## strontium rhodium silicide (SrRhSi) (#129)
DFT-PBEsol results
frequency of the lowest Γ-point optical mode (negative values denote imaginary frequencies): 96.26 cm⁻¹

## high-BaSi2O5
DFT (r2SCAN) results
stiffness coefficient c44: 32.6 GPa
stiffness coefficient c55: 35.6 GPa
stiffness coefficient c66: 35.2 GPa
stiffness coefficient c15: -2.3 GPa
stiffness coefficient c25: -5.9 GPa
stiffness coefficient c35: -7.5 GPa

## GdAsTe (#62)
r²SCAN+rVV10 shifted to the HSE06 gap results
refractive index in the long-wavelength limit: 4.16
high-frequency relative permittivity: 17.3
optical constant n at 589 nm: 4.27
optical anisotropy Δn in the long-wavelength limit: 0.596
optical birefringence at 589 nm: 0.863
direct absorption edge (α = 1 μm⁻¹): 0.60 eV

## La2YHfP4 (P2/m)
DFT (r2SCAN) results
La 5d contribution to N(EF) in states per eV per La atom: 0.30
La 4f contribution to N(EF) in states per eV per La atom: 0.061
Y 4d contribution to N(EF) in states per eV per Y atom: 0.22
Hf 5d contribution to N(EF) in states per eV per Hf atom: 0.42
P 3p contribution to N(EF) in states per eV per P atom: 0.077

## strontium yttrium hydride (SrY2H8) (#123)
DFT-PBEsol results
elastic modulus C44: 23.72 GPa
ν_VRH: 0.235
longitudinal wave velocity of the polycrystalline aggregate: 5.189 km s⁻¹
polycrystalline transverse sound velocity: 3.052 km s⁻¹
Debye temperature from elastic constants: 414.7 K

## LaNiRhB2C (#119)
DFT (r2SCAN) results
ρ × λ (worst axis): 25.0 ×10⁻¹⁶ Ω m²

## ZnH4C4O4 (C2/c)
DFT (r2SCAN) results
stiffness coefficient c46: 0.6 GPa

## W-Ir-Ga compound WIr5Ga4 (#123)
DFT (r2SCAN) results
interband imaginary permittivity ε″ at 0.5 eV: 64
interband imaginary permittivity ε″ at 0.75 eV: 57
interband imaginary permittivity ε″ at 1 eV: 35
interband imaginary permittivity ε″ at 1.25 eV: 25
interband imaginary permittivity ε″ at 1.5 eV: 21
interband imaginary permittivity ε″ at 2 eV: 16

## Hf6ZrTi2 (P6/mmm)
DFT (r2SCAN) results
5d-projected electron count per Hf site in the occupied bands: 3.1
occupied Hf 5d band center relative to the Fermi level: -1.67 eV
4d-projected electron count per Zr site in the occupied bands: 2.9
occupied Zr 4d band center relative to the Fermi level: -1.84 eV
3d-projected electron count per Ti site in the occupied bands: 2.9
occupied Ti 3d band center relative to the Fermi level: -1.17 eV

## barium copper oxide (BaCu2O4) (#88)
DFT (r2SCAN) results
theoretical V(∂Eg^dir/∂V): -1.07 eV
bulk modulus (K): 110 GPa

## scandium zinc carbide (Sc2ZnC) (#194)
DFT (r2SCAN) results
Sc 3d contribution to N(EF) in states per eV per Sc atom: 0.46
Zn 3d contribution to N(EF) in states per eV per Zn atom: 0.005
C 2p contribution to N(EF) in states per eV per C atom: 0.040

## delafossite CuRhO2 (R-3m), temperature: 300
DFT-PBEsol results
κ_lat,c (300 K, BTE, PBEsol): 60.60 W/(m K)

## Be4B (P4/nmm)
revPBE results
G_iso: 146 GPa
isotropic modulus of elasticity E: 321 GPa
orientation-averaged Poisson's ratio: 0.101
elastic modulus C11: 359 GPa
elastic modulus C12: -11.6 GPa
elastic modulus C13: 53.5 GPa
experiment: shear modulus = 135 GPa (ceramic, contains BeO and BeB2 impurities and some porosity), Poisson's ratio = 0.094 (ceramic, 1.5% voids)

## Cu3HgMnSbO6 (#5)
r²SCAN+U results
remark: the magnetic order is undecided
maximum local moment m_max: 4.20 μB
magnetization: 0.00 T
abs(P(EF)): 0.00 %
energy of the lowest non-ferromagnetic order relative to the ferromagnetic state: -2 meV per magnetic atom

## Cs-Tl-Bi compound Cs2TlBi (#11)
r²SCAN shifted to the HSE06 gap + spin-orbit coupling results
theoretical onset energy in excess of the band gap Eg: 0.10 eV
direct absorption edge (α = 10 μm⁻¹): 1.21 eV
α_direct at λ = 589 nm: 25 per μm
η_max of an ideal 0.5 μm thick solar cell (direct transitions only): 12.1 %

## nickel germanide (NiGe2) (#225)
G0W0 from r²SCAN results
excited-electron lifetime at 2 eV from one-shot GW: 9.6 fs
inelastic mean free path of electrons at 2 eV from one-shot GW: 8.4 nm
inelastic mean free path of electrons at 5 eV from one-shot GW: 3.8 nm
G0W0 hole lifetime at 2 eV: 9.8 fs
G0W0 hole inelastic mean free path at 2 eV: 3.7 nm

## (101)-oriented Sr8Bi4OF2 surface (#139), terminated by Sr over Bi, Sr and F, from the bulk band edges
r²SCAN+rVV10 results
E_vac − E_VBM: 2.87 eV

## Li-Gd-Sn compound LiGdSn (#186)
DFT (r2SCAN) results
volume scaling exponent of the magnetic moment: 0.02
bulk modulus (K): 54.5 GPa

## Pd-Zn-Al compound Pd3Zn2Al2 (#166)
DFT (r2SCAN) results
lightness (L*): 89
a*: -2
CIE b*: 15
C* (CIELAB color): 15

## CrNi4Ru (C2/m)
DFT (r2SCAN) results
magnitude of CQ(Ru): 25.2 MHz
highest-frequency Ru NQR line: 6.97 MHz

## GeNbTe6 (#12)
r²SCAN+rVV10 results
unscreened plasma frequency: 2.22 eV
√⟨v_F²⟩: 3.58 ×10⁵ m/s
ρ·λ: 39.4 ×10⁻¹⁶ Ω m²
lowest free-carrier plasma energy: 1.04 eV
largest intraband plasma frequency: 2.69 eV
product of bulk resistivity and mean free path (ρ0λ) along the optimal axis: 28.1 ×10⁻¹⁶ Ω m²

## palladium gold oxide (PdAuO2) (#194)
hybrid DFT (HSE06) results
theoretical E_gap: 0.00 eV

## ordered Ge0.5Sn0.5S0.75Te0.25 (#8)
DFT (LDA) results
remark: doubtful: it includes the strain energy of another functional's geometry
E_f: -0.45 eV per atom

## Ba-Ir-In-Sn compound BaIr4In2Sn4 (#121)
DFT (r2SCAN) results
E_f: -0.47 eV per atom